Simulation summary

| compound | space group | method | result |
|---|---|---|---|
| Ba4Ir2O9 | P-3m1 | r²SCAN | conventional cell volume 238.7 Å³; number of atoms in the cell 15 |
| Ni5PdO8 | #47 | r²SCAN | conventional cell volume (14 atoms) 142.1 Å³; volume per atom 10.15 Å³ |
| CsRbZrTe3 | #14 | r²SCAN | conventional cell volume (24 atoms) 1068 Å³ |
| K2TiH6 | #189 | r2SCAN+rVV10 | conventional cell volume 101.0 Å³; number of atoms in the cell 9; volume per atom 11.22 Å³ |
| NaSn(HPO4)F | #62 | r2SCAN+rVV10 | conventional cell volume 456.1 Å³; number of formula units Z 4 |
| CdHgSeTe | #160 | GGA-PBEsol | conventional cell volume (hexagonal axes, 12 atoms) 377.2 Å³ |
| Ta3NbS10 | Pmm2 | GGA-PBEsol | conventional cell volume (14 atoms) 335.6 Å³ |
| Ni3PtGa4 | #146 | r²SCAN | conventional cell volume (hexagonal axes) 312.0 Å³; number of formula units Z 3 |
| Cu4AgSn | #12 | GGA-PBEsol | conventional cell volume 167.5 Å³; number of atoms in the cell 12 |
| CaMg3F8 | #221 | GGA-PBE | conventional cell volume (Z = 1) 136.0 Å³; volume per atom 11.34 Å³ |
| Ge3Si2 | Imm2 | LDA | conventional cell volume (20 atoms) 427.7 Å³ |
| SrAlB3O7 | #67 | r²SCAN | conventional cell volume 422.9 Å³; number of atoms in the cell 48; volume per atom 8.810 Å³ |
| Ba3Er2P4S16 | #60 | BEEF-vdW | conventional cell volume 2600 Å³; number of atoms in the cell 100; volume per atom 26.00 Å³ |
| ordered Hf0.5Zr0.5O2 | #115 | rev-vdW-DF2 | conventional cell volume (6 atoms) 67.19 Å³; volume per atom 11.20 Å³ |
| GdY3Fe4O12 | #6 | PBE+U | conventional cell volume (20 atoms) 232.4 Å³ |
| Hf2RuPdP2 | #122 | GGA-PBEsol | conventional cell volume (Z = 4) 414.5 Å³ |
| KAlSeTe | #24 | LDA | conventional cell volume (16 atoms) 488.1 Å³ |
| Hf2Ti2NbN5 | #166 | PET-MAD-S 1.6 (machine-learned potential) | conventional cell volume (hexagonal axes) 320.3 Å³; number of formula units Z 3 |
| sodium tetrafluoroaurate(III) (NaAuF4) | #140 | GGA-PBEsol | conventional cell volume 337.2 Å³; number of formula units Z 4 |
| rutile vanadium(IV) oxide | - | GGA-PBEsol | conventional cell volume 57.76 Å³; number of formula units Z 2; volume per atom 9.626 Å³ |
| CuGaSi2P4 | #121 | HSE06+D3 | conventional cell volume (16 atoms) 285.1 Å³ |
| Nb2ZrCN2 | #156 | GGA-PBEsol | conventional cell volume 66.80 Å³; number of formula units Z 1 |
| Cu3Mg2AlO8 | #212 | r2SCAN+U | conventional cell volume 560.0 Å³; number of formula units Z 4; volume per atom 10.00 Å³ |
| Cs4NaBr3 | Im-3m | r2SCAN+rVV10 | conventional cell volume (Z = 2) 688.2 Å³ |